CuAu2TaTe4 (#111) (carriers: holes) was studied in PBEsol, with HSE06's band energies, where its mobility of holes along the most favourable axis, computed using full matrix elements equals 680 cm²/Vs, its hole mobility perpendicular to the c axis in a tetragonal, trigonal or hexagonal crystal equals 680 cm²/Vs, its μh along c (tetragonal, trigonal or hexagonal) equals 280 cm²/Vs, its p-type weighted mobility μp(md*/m0)^(3/2) equals 130 cm²/Vs, its τm (holes) equals 110 fs and its thermopower magnitude at a hole density of 10¹⁸ cm⁻³ from the same model equals 370 μV K⁻¹.
MoCoGe (Pnma) was studied in PET-OMat-S (machine-learned potential), where its Voigt–Reuss–Hill shear modulus equals 96.77 GPa, its aggregate Young's modulus Y (VRH) equals 252.0 GPa, its Hill-averaged Poisson ratio equals 0.302, its polycrystalline P-wave velocity equals 6.037 km s⁻¹, its S-wave velocity of the polycrystalline material equals 3.217 km s⁻¹ and its ΘD (elastic) equals 449.7 K.
Within MACE-MPA-0 (machine-learned potential), Ag2HfSSe2 (C2/m) is found to have a V/N of 24.4 Å³ per atom.
Within PBEsol+D3(BJ), Ag3SO4F (#215) (at 16 GPa) is found to have a softest optical mode frequency at q = 0 (negative if unstable) of -75.71 1/cm.
Within DFT (PBEsol), Hf2AlO (#194) is found to have a D(E) averaged from about 0.2 eV below to about 0.2 eV above EF of 0.540 states/eV per atom, a Voigt–Reuss–Hill shear modulus of 89.07 GPa, an aggregate Young's modulus Y (VRH) of 225.4 GPa, an elastic stiffness constant C11 of 274.9 GPa, an elastic stiffness constant C12 of 78.72 GPa and an elastic stiffness constant C13 of 123.9 GPa.
Within r²SCAN+rVV10, Au(001) in contact with YTaO4(−111) is found to have an equilibrium interfacial distance d0 of 2.09 Å.
Within r2SCAN meta-GGA, Co2In3 (#12) is found to have a B0 of 86 GPa.
MgHgSi2P4 (#82) was studied in AFQMC on cohesion (against r²SCAN), where its AFQMC correction to the cohesive energy equals 0.09 eV/atom.
Holes in CsTh2(PO4)3 (C2/c) was studied in HSE06 with spin–orbit coupling, where its maximum S²σ/τ at 300 K equals 6.4 ×10¹⁰ W/(m K² s).
Within SCAN+rVV10, BeHg3Te4 (#121) is found to have a formation energy per atom of -0.20 eV/atom.
GdPd (#63) was studied in r2SCAN meta-GGA, where its plasma frequency ωp equals 4.39 eV, its root-mean-square Fermi velocity equals 5.01 ×10⁵ m/s, its product of resistivity and mean free path equals 13.8 ×10⁻¹⁶ Ω m², its plasma frequency along the direction where it is lowest equals 3.61 eV, its ωp,max equals 5.09 eV and its figure of merit ρλ along the optimal transport axis equals 10.5 ×10⁻¹⁶ Ω m².
ScSe (#194) was studied in r2SCAN meta-GGA, where its VLT (10 nm film) equals 47 %, its hyperbolic bandwidth equals 0.00 eV and its interband ε2 averaged over 800–2500 nm equals 20.